crystal  symmetry  functional  result
triclinic LaO$_2$ (lanthanum oxide)  P$\bar{1}$, #2  r²SCAN  average second-order on-site IFC of La atoms 195 N/m; average second-order on-site IFC of O atoms 162 N/m
orthorhombic Ge1 O4 V1  Cmmm, #65  r2SCAN+U  average second-order on-site IFC of Ge atoms 382 N/m; average second-order on-site IFC of V atoms 359 N/m; average second-order on-site IFC of O atoms 263 N/m
trigonal Ga2 Mg2 S1 Se4  P$\bar{3}$m1, #164  r2SCAN+rVV10  average second-order on-site IFC of Mg atoms 81 N/m; average second-order on-site IFC of Ga atoms 160 N/m; average second-order on-site IFC of Se atoms 130 N/m; average second-order on-site IFC of S atoms 82 N/m
orthorhombic Cr1 Ga2 O8 Sb1  Cmmm, #65  r2SCAN+U  average second-order on-site IFC of Ga atoms 246 N/m; average second-order on-site IFC of Cr atoms 401 N/m; average second-order on-site IFC of Sb atoms 551 N/m; average second-order on-site IFC of O atoms 245 N/m
monoclinic B2 Ba2 Ca1 O6  C2/m, #12  r²SCAN  average second-order on-site IFC of Ba atoms 103 N/m; average second-order on-site IFC of Ca atoms 164 N/m; average second-order on-site IFC of B atoms 594 N/m; average second-order on-site IFC of O atoms 279 N/m
cubic dimagnesium silicate  Fd$\bar{3}$m, #227  r²SCAN  average second-order on-site IFC of Mg atoms 209 N/m; average second-order on-site IFC of Si atoms 645 N/m; average second-order on-site IFC of O atoms 291 N/m
La4Co3MnO12  P-1  r2SCAN+U  average second-order on-site IFC of La atoms 163 N/m; average second-order on-site IFC of Co atoms 295 N/m; average second-order on-site IFC of Mn atoms 445 N/m; average second-order on-site IFC of O atoms 153 N/m
trigonal Rb$_2$MgFeH$_6$ (rubidium magnesium iron hydride)  P$\bar{3}$m1, #164  r²SCAN  average second-order on-site IFC of Rb atoms 31 N/m; average second-order on-site IFC of Mg atoms 153 N/m; average second-order on-site IFC of Fe atoms 392 N/m; average second-order on-site IFC of H atoms 71 N/m
rhombohedral Li$_3$SrMnN$_3$ (lithium strontium manganese nitride)  R$\bar{3}$, #148  r²SCAN  average second-order on-site IFC of Li atoms 77 N/m; average second-order on-site IFC of Sr atoms 110 N/m; average second-order on-site IFC of Mn atoms 477 N/m; average second-order on-site IFC of N atoms 205 N/m
monoclinic Ag2 Mg2 O6 Te1  C2/m, #12  r²SCAN  average second-order on-site IFC of Ag atoms 122 N/m; average second-order on-site IFC of Mg atoms 173 N/m; average second-order on-site IFC of Te atoms 751 N/m; average second-order on-site IFC of O atoms 232 N/m
trigonal scandium oxysulphide  P$\bar{3}$m1, #164  r²SCAN  average second-order on-site IFC of Sc atoms 211 N/m; average second-order on-site IFC of O atoms 193 N/m; average second-order on-site IFC of S atoms 127 N/m
o'-phosphoric anhydride  Pnma, #62  r2SCAN+rVV10  average second-order on-site IFC of P atoms 1021 N/m; average second-order on-site IFC of O atoms 434 N/m
rhombohedral Cu$_3$PtO$_6$ (copper platinum oxide)  R3, #146  r²SCAN  average second-order on-site IFC of Cu atoms 222 N/m; average second-order on-site IFC of Pt atoms 640 N/m; average second-order on-site IFC of O atoms 201 N/m
cubic beryllium monoxide  F$\bar{4}$3m, #216  r²SCAN  average second-order on-site IFC of Be atoms 278 N/m; average second-order on-site IFC of O atoms 339 N/m
orthorhombic lanthanum(III) selenite  Pnma, #62  r²SCAN  average second-order on-site IFC of La atoms 158 N/m; average second-order on-site IFC of Se atoms 558 N/m; average second-order on-site IFC of O atoms 216 N/m
WF5  C2/c  r2SCAN+U+rVV10  average second-order on-site IFC of W atoms 777 N/m; average second-order on-site IFC of F atoms 166 N/m